Computed values

Crystal  Symmetry  Method  Bulk modulus K [GPa]
WMn2B  Cmcm  DFT (r2SCAN)  253
Cs2ZrClBr5  I4mm  DFT (r2SCAN)  11
Mg11Cu2Sb8  P-1  DFT (r2SCAN)  44
L12 Ni3Ga  -  DFT (r2SCAN)  203